{"formula": "NbAl31Sb8As24", "sg": "R3m", "xc": "r2SCAN+rVV10", "unit cell volume (hexagonal axes) [Å³]": 4679, "number of formula units Z": 3}
{"formula": "In2SiTe6", "sg": "C2/c", "xc": "r2SCAN+rVV10", "unit cell volume [Å³]": 1348, "number of formula units Z": 4}
{"formula": "TiZrNbN3", "sg": "Fmm2", "xc": "revPBE", "unit cell volume [Å³]": 266.2, "number of formula units Z": 4, "volume per atom [Å³]": 11.09}
{"formula": "TiCl2", "sg": "R-3m", "xc": "HSE06+D3", "unit cell volume (hexagonal axes) [Å³]": 195.1, "number of formula units Z": 3}
{"formula": "CaInSn", "sg": "P2_1/c", "xc": "r²SCAN", "unit cell volume (Z = 4) [Å³]": 349.3}
{"formula": "BaPaTaS6", "sg": "P-31c", "xc": "r2SCAN+rVV10", "unit cell volume [Å³]": 503.3, "number of atoms in the cell": 18}
{"formula": "In4P2AsSb", "sg": "P3m1", "xc": "GFN1-xTB (tight binding)", "unit cell volume [Å³]": 229.2, "number of formula units Z": 1}
{"formula": "Ir4SbAs3Se4", "sg": "R3", "xc": "PBEsol", "unit cell volume (hexagonal axes) [Å³]": 649.3, "number of formula units Z": 3}
{"formula": "RbKBa2P2", "sg": "P-4m2", "xc": "r²SCAN", "unit cell volume [Å³]": 229.4, "number of formula units Z": 1}
{"formula": "Na2UO4", "sg": "Cmmm", "xc": "r2SCAN+rVV10", "unit cell volume (Z = 2) [Å³]": 220.8}
{"formula": "KScTe2", "sg": "R-3m", "xc": "r2SCAN+rVV10", "unit cell volume (hexagonal axes) [Å³]": 383.4, "number of atoms in the cell": 12}
{"formula": "Ta2Br5Cl3", "sg": "Cm", "xc": "PBE+D3(BJ)", "unit cell volume [Å³]": 547.2, "number of formula units Z": 2, "volume per atom [Å³]": 27.36}
{"formula": "Ge2Sc2STe4", "sg": "R3m", "xc": "rev-vdW-DF2", "unit cell volume (hexagonal axes) [Å³]": 740.2, "number of formula units Z": 3, "volume per atom [Å³]": 27.41}
{"formula": "BaV6O11", "sg": "P63/mmc", "xc": "optB88-vdW", "unit cell volume [Å³]": 388.8, "number of atoms in the cell": 36}
{"formula": "YCoPdSi2", "sg": "I-4m2", "xc": "r²SCAN", "unit cell volume (Z = 2) [Å³]": 159.8}
{"formula": "LaPO4", "sg": "Cmcm", "xc": "SevenNet-l3i5 (machine-learned potential)", "unit cell volume (24 atoms) [Å³]": 286.8, "volume per atom [Å³]": 11.95}
{"formula": "In3AlN4", "sg": "R3m", "xc": "CHGNet 0.3.0+D3(BJ) (machine-learned potential)", "unit cell volume (hexagonal axes, 24 atoms) [Å³]": 343.3, "volume per atom [Å³]": 14.30}
{"formula": "Cr", "sg": "Im-3m", "xc": "LDA", "remark": "doubtful", "unit cell volume [Å³]": 21.59, "number of atoms in the cell": 2}
{"formula": "SrSeO3", "sg": "P21/c", "xc": "PBE", "unit cell volume (Z = 4) [Å³]": 344.0, "volume per atom [Å³]": 17.20}
{"formula": "BeHg3TeS3", "sg": "R3m", "xc": "MACE-MPA-0 (machine-learned potential)", "unit cell volume (hexagonal axes, Z = 3) [Å³]": 614.9}
{"formula": "La4AsO2", "sg": "P-3", "xc": "r2SCAN+rVV10", "unit cell volume (Z = 9) [Å³]": 1509}
{"formula": "Mg2TiO4", "sg": "Pbam", "xc": "r²SCAN", "unit cell volume (14 atoms) [Å³]": 142.7}
{"formula": "Y4Ni3Pd", "sg": "Pm", "xc": "r²SCAN", "unit cell volume (8 atoms) [Å³]": 165.3, "volume per atom [Å³]": 20.66}
{"formula": "rock-salt PrAs", "xc": "BEEF-vdW", "unit cell volume (Z = 4) [Å³]": 228.1}
{"formula": "full-Heusler LuNi2Sn", "xc": "PBEsol", "unit cell volume [Å³]": 251.4, "number of formula units Z": 4, "volume per atom [Å³]": 15.71}
{"formula": "Pt2CuAl", "sg": "P4/mmm", "xc": "PBE", "unit cell volume (Z = 1) [Å³]": 56.67}
{"formula": "Ge5C", "sg": "P3m1", "xc": "GFN1-xTB (tight binding)", "unit cell volume [Å³]": 123.7, "number of atoms in the cell": 6, "volume per atom [Å³]": 20.62}
{"formula": "YSc2Ni", "sg": "Pnma", "xc": "PBE", "unit cell volume [Å³]": 360.8, "number of formula units Z": 4}
{"formula": "NiAgCu2", "sg": "I-4m2", "xc": "EAM (force field)", "unit cell volume [Å³]": 106.5, "number of atoms in the cell": 8, "volume per atom [Å³]": 13.32}
{"formula": "AgCu3Co2Sn2", "sg": "R3m", "xc": "PBEsol", "unit cell volume (hexagonal axes, 24 atoms) [Å³]": 336.6}
{"formula": "K3BiO3", "sg": "I-43m", "xc": "r²SCAN", "unit cell volume [Å³]": 1222, "number of formula units Z": 8}
{"formula": "NaSnBrCl2", "sg": "P2_1/m", "xc": "r2SCAN+rVV10", "unit cell volume [Å³]": 277.8, "number of formula units Z": 2, "volume per atom [Å³]": 27.78}